Computed values

With PBEsol+DMFT, we obtain for rhombohedral Ni₂Cu₅ in R3̄m, no. 166 a coefficient of the T-linear term in the electronic heat capacity of 21.658 mJ/(mol K²).

Calculations on TiVPt6 in P4/mmm with r²SCAN yield an energy above hull (E_hull) of 2 meV atom⁻¹, a crystal binding energy relative to isolated atoms of 6.15 eV per atom, a total DOS at the Fermi energy of 0.57 per eV per atom, an unenhanced Sommerfeld coefficient γ of 10.64 mJ/(mol K²), a density of 17.6 g/cm3 and a ΔHf (incl. SOC) of -0.701 eV per atom.

Calculations on orthorhombic IOF₃ in P2₁2₁2₁, no. 19 with r²SCAN+rVV10 yield a lattice vibrational entropy at 50 K of 18.5 J/(mol K), a lattice vibrational entropy at 100 K of 47.5 J/(mol K), a lattice vibrational entropy at 200 K of 96.5 J/(mol K), a lattice vibrational entropy at 298 K of 134.0 J/(mol K), a lattice vibrational entropy at 600 K of 211.5 J/(mol K) and a lattice vibrational entropy at 1000 K of 273.0 J/(mol K).

With r²SCAN, we obtain for orthorhombic Sr₃VN₃ in Cmcm, no. 63 a lattice vibrational entropy at 50 K of 16.1 J/(mol K), a lattice vibrational entropy at 100 K of 57.4 J/(mol K), a lattice vibrational entropy at 200 K of 131.6 J/(mol K), a lattice vibrational entropy at 298 K of 186.2 J/(mol K), a lattice vibrational entropy at 600 K of 296.8 J/(mol K) and a lattice vibrational entropy at 1000 K of 382.9 J/(mol K).

With r²SCAN, we obtain for monoclinic Ta₅Pt in C2/m, no. 12 an energy above hull (E_hull) of 41 meV atom⁻¹, a crystal binding energy relative to isolated atoms of 7.88 eV per atom, a total DOS at the Fermi energy of 0.61 per eV per atom, an unenhanced Sommerfeld coefficient γ of 8.64 mJ/(mol K²), a density of 17.44 g/cm3 and a ΔHf (incl. SOC) of -0.305 eV per atom.

With r²SCAN, we obtain for Mo2N in P63/mmc a lattice vibrational entropy at 50 K of 2.7 J/(mol K), a lattice vibrational entropy at 100 K of 14.1 J/(mol K), a lattice vibrational entropy at 200 K of 41.4 J/(mol K), a lattice vibrational entropy at 298 K of 63.9 J/(mol K), a lattice vibrational entropy at 600 K of 110.7 J/(mol K) and a lattice vibrational entropy at 1000 K of 147.6 J/(mol K).

Calculations on Ca3Al3NbSi2O14 in P321 with r²SCAN, harmonic yield a vibrational zero-point energy at the r²SCAN level of 82.4 meV atom⁻¹ and a lattice vibrational entropy (r2SCAN, T = 298 K) of 382 J/(mol K).

Calculations on rhombohedral Y₂AgC in R3̄m, no. 166 with r²SCAN yield an energy above hull (E_hull) of 57 meV atom⁻¹, a crystal binding energy relative to isolated atoms of 5.01 eV per atom, a total DOS at the Fermi energy of 0.47 per eV per atom, an unenhanced Sommerfeld coefficient γ of 4.40 mJ/(mol K²) and a density of 5.84 g/cm3.

Calculations on NiPd3Ga4 in R3 with r²SCAN yield an energy above hull (E_hull) of 27 meV atom⁻¹, a crystal binding energy relative to isolated atoms of 4.10 eV per atom, a total DOS at the Fermi energy of 0.28 per eV per atom, an unenhanced Sommerfeld coefficient γ of 5.28 mJ/(mol K²) and a density of 9.62 g/cm3.

Calculations on orthorhombic Ta₂Nb₂Pd in Fmmm, no. 69 with r²SCAN yield an energy above hull (E_hull) of 41 meV atom⁻¹, a crystal binding energy relative to isolated atoms of 6.71 eV per atom, a total DOS at the Fermi energy of 1.06 per eV per atom, an unenhanced Sommerfeld coefficient γ of 12.55 mJ/(mol K²), a density of 12.53 g/cm3 and a ΔHf (incl. SOC) of -0.133 eV per atom.

With r²SCAN, we obtain for orthorhombic Mg₃Pt₂Zn in Cmmm, no. 65 an energy above hull (E_hull) of 70 meV atom⁻¹, a crystal binding energy relative to isolated atoms of 3.64 eV per atom, a total DOS at the Fermi energy of 0.30 per eV per atom, an unenhanced Sommerfeld coefficient γ of 4.20 mJ/(mol K²), a density of 9.16 g/cm3 and a ΔHf (incl. SOC) of -0.617 eV per atom.

With r²SCAN, we obtain for trigonal YAg₂ScO₄ in P3̄m1, no. 164 a lattice vibrational entropy at 50 K of 29.6 J/(mol K), a lattice vibrational entropy at 100 K of 72.0 J/(mol K), a lattice vibrational entropy at 200 K of 147.2 J/(mol K), a lattice vibrational entropy at 298 K of 207.2 J/(mol K), a lattice vibrational entropy at 600 K of 332.8 J/(mol K) and a lattice vibrational entropy at 1000 K of 431.2 J/(mol K).